First-principles data

At the DFT-r2SCAN level, Al2Ir3Fe (space group No. 123) shows an interband contribution to ε2 at 3 eV of 19 and an interband contribution to ε2 at 5 eV of 7.9.
According to DFT-r2SCAN, NbTiGe (space group No. 189) has an interband contribution to ε2 at 3 eV of 14 and an interband contribution to ε2 at 5 eV of 9.7.
At the DFT-r2SCAN level, Fe2CoRh (space group P4/mmm) shows an interband contribution to ε2 at 3 eV of 24 and an interband contribution to ε2 at 5 eV of 6.5.
At the DFT-r2SCAN level, HfTiRu2 (space group P4/mmm) shows an interband contribution to ε2 at 3 eV of 28 and an interband contribution to ε2 at 5 eV of 15.
According to DFT-r2SCAN, Zn12RuMg6 (space group No. 148) has an interband contribution to ε2 at 0.5 eV of 122, an interband contribution to ε2 at 0.75 eV of 78, an interband contribution to ε2 at 1 eV of 64, an interband contribution to ε2 at 1.25 eV of 51, an interband contribution to ε2 at 1.5 eV of 40 and an interband contribution to ε2 at 2 eV of 24.
At the r2SCAN+rVV10 level, InY2Se (space group No. 63) shows an interband contribution to ε2 at 3 eV of 5.5 and an interband contribution to ε2 at 5 eV of 9.1.
At the DFT-r2SCAN level, Ag2ZrMg (space group No. 225) shows an interband contribution to ε2 at 0.5 eV of 46, an interband contribution to ε2 at 0.75 eV of 39, an interband contribution to ε2 at 1 eV of 31, an interband contribution to ε2 at 1.25 eV of 26, an interband contribution to ε2 at 1.5 eV of 17 and an interband contribution to ε2 at 2 eV of 15.
According to DFT-r2SCAN, SnAl5Sr2Ba3 (space group No. 187) has an interband contribution to ε2 at 0.5 eV of 15, an interband contribution to ε2 at 0.75 eV of 21, an interband contribution to ε2 at 1 eV of 24, an interband contribution to ε2 at 1.25 eV of 21, an interband contribution to ε2 at 1.5 eV of 22 and an interband contribution to ε2 at 2 eV of 20.
At the DFT-r2SCAN level, Ca5Mg2Zn (space group Pbam) shows an interband contribution to ε2 at 3 eV of 2.9 and an interband contribution to ε2 at 5 eV of 2.7.
At the DFT-r2SCAN level, IrSe2 (space group No. 12) shows an interband contribution to ε2 at 0.5 eV of 20, an interband contribution to ε2 at 0.75 eV of 16, an interband contribution to ε2 at 1 eV of 12, an interband contribution to ε2 at 1.25 eV of 14, an interband contribution to ε2 at 1.5 eV of 15 and an interband contribution to ε2 at 2 eV of 12.
At the DFT-r2SCAN level, La2MgSnN (space group P4/mmm) shows an interband contribution to ε2 at 3 eV of 12 and an interband contribution to ε2 at 5 eV of 9.0.
At the DFT-r2SCAN level, ZrY2P3 (space group No. 139) shows an interband contribution to ε2 at 3 eV of 11 and an interband contribution to ε2 at 5 eV of 8.2.
According to DFT-r2SCAN, Cu5Gd (space group No. 216) has an interband contribution to ε2 at 3 eV of 9.9 and an interband contribution to ε2 at 5 eV of 8.5.
According to r2SCAN+rVV10, TiNbTe4 (space group P2/m) has an interband contribution to ε2 at 3 eV of 8.1 and an interband contribution to ε2 at 5 eV of 7.7.
At the DFT-r2SCAN level, Sn3Au4CaSr2 (space group No. 115) shows an interband contribution to ε2 at 3 eV of 11 and an interband contribution to ε2 at 5 eV of 5.1.
According to DFT-r2SCAN, AlRh4Hf3 (space group No. 123) has an interband contribution to ε2 at 3 eV of 12 and an interband contribution to ε2 at 5 eV of 14.
At the DFT-r2SCAN level, Sc5MgCo4 (space group P4/mmm) shows an interband contribution to ε2 at 0.5 eV of 32, an interband contribution to ε2 at 0.75 eV of 25, an interband contribution to ε2 at 1 eV of 25, an interband contribution to ε2 at 1.25 eV of 19, an interband contribution to ε2 at 1.5 eV of 17 and an interband contribution to ε2 at 2 eV of 15.
According to DFT-r2SCAN, Pt3Pd9Sr (space group No. 12) has an interband contribution to ε2 at 0.5 eV of 132, an interband contribution to ε2 at 0.75 eV of 74, an interband contribution to ε2 at 1 eV of 50, an interband contribution to ε2 at 1.25 eV of 35, an interband contribution to ε2 at 1.5 eV of 28 and an interband contribution to ε2 at 2 eV of 18.
According to DFT-r2SCAN, GaZnRh2Sr2 (space group No. 72) has an interband contribution to ε2 at 0.5 eV of 53, an interband contribution to ε2 at 0.75 eV of 40, an interband contribution to ε2 at 1 eV of 24, an interband contribution to ε2 at 1.25 eV of 26, an interband contribution to ε2 at 1.5 eV of 23 and an interband contribution to ε2 at 2 eV of 17.
At the r2SCAN+rVV10 level, Zr4CTe5 (space group No. 12) shows an interband contribution to ε2 at 0.5 eV of 25, an interband contribution to ε2 at 0.75 eV of 22, an interband contribution to ε2 at 1 eV of 12, an interband contribution to ε2 at 1.25 eV of 9.7, an interband contribution to ε2 at 1.5 eV of 7.9 and an interband contribution to ε2 at 2 eV of 10.
According to DFT-r2SCAN, CaAg4Ga (space group F-43m) has an interband contribution to ε2 at 0.5 eV of 84, an interband contribution to ε2 at 0.75 eV of 17, an interband contribution to ε2 at 1 eV of 22, an interband contribution to ε2 at 1.25 eV of 36, an interband contribution to ε2 at 1.5 eV of 31 and an interband contribution to ε2 at 2 eV of 20.
According to r2SCAN+rVV10, CoTeSe2 (space group No. 11) has an interband contribution to ε2 at 0.5 eV of 31, an interband contribution to ε2 at 0.75 eV of 20, an interband contribution to ε2 at 1 eV of 21, an interband contribution to ε2 at 1.25 eV of 19, an interband contribution to ε2 at 1.5 eV of 16 and an interband contribution to ε2 at 2 eV of 19.
According to DFT-r2SCAN, BiPd6 (space group No. 166) has an interband contribution to ε2 at 0.5 eV of 133, an interband contribution to ε2 at 0.75 eV of 69, an interband contribution to ε2 at 1 eV of 40, an interband contribution to ε2 at 1.25 eV of 31, an interband contribution to ε2 at 1.5 eV of 24 and an interband contribution to ε2 at 2 eV of 16.
At the DFT-r2SCAN level, Sr2Pd6GeSb (space group C2/m) shows an interband contribution to ε2 at 3 eV of 10 and an interband contribution to ε2 at 5 eV of 4.4.
According to DFT-r2SCAN, InNi2Zr2 (space group No. 127) has an interband contribution to ε2 at 3 eV of 19 and an interband contribution to ε2 at 5 eV of 9.8.
At the DFT-r2SCAN level, SnAl3Ca2 (space group No. 166) shows an interband contribution to ε2 at 3 eV of 16 and an interband contribution to ε2 at 5 eV of 5.6.
At the DFT-r2SCAN level, Hf3Zr3NiBi2 (space group P-62m) shows an interband contribution to ε2 at 0.5 eV of 30, an interband contribution to ε2 at 0.75 eV of 31, an interband contribution to ε2 at 1 eV of 28, an interband contribution to ε2 at 1.25 eV of 29, an interband contribution to ε2 at 1.5 eV of 27 and an interband contribution to ε2 at 2 eV of 18.
At the DFT-r2SCAN level, RuCoMn4 (space group No. 65) shows an interband contribution to ε2 at 0.5 eV of 25, an interband contribution to ε2 at 0.75 eV of 32, an interband contribution to ε2 at 1 eV of 30, an interband contribution to ε2 at 1.25 eV of 31, an interband contribution to ε2 at 1.5 eV of 34 and an interband contribution to ε2 at 2 eV of 31.
At the DFT-r2SCAN level, Au2Ru3Y8 (space group No. 65) shows an interband contribution to ε2 at 0.5 eV of 59, an interband contribution to ε2 at 0.75 eV of 37, an interband contribution to ε2 at 1 eV of 29, an interband contribution to ε2 at 1.25 eV of 21, an interband contribution to ε2 at 1.5 eV of 16 and an interband contribution to ε2 at 2 eV of 17.
According to DFT-r2SCAN, ZnSc2N (space group No. 63) has an interband contribution to ε2 at 3 eV of 7.9 and an interband contribution to ε2 at 5 eV of 7.7.
According to DFT-r2SCAN, AuY3N (space group No. 221) has an interband contribution to ε2 at 0.5 eV of 40, an interband contribution to ε2 at 0.75 eV of 26, an interband contribution to ε2 at 1 eV of 13, an interband contribution to ε2 at 1.25 eV of 11, an interband contribution to ε2 at 1.5 eV of 8.8 and an interband contribution to ε2 at 2 eV of 11.
At the r2SCAN+rVV10 level, Bi2HfSr (space group No. 166) shows an interband contribution to ε2 at 0.5 eV of 4.6, an interband contribution to ε2 at 0.75 eV of 7.7, an interband contribution to ε2 at 1 eV of 23, an interband contribution to ε2 at 1.25 eV of 23, an interband contribution to ε2 at 1.5 eV of 20 and an interband contribution to ε2 at 2 eV of 8.8.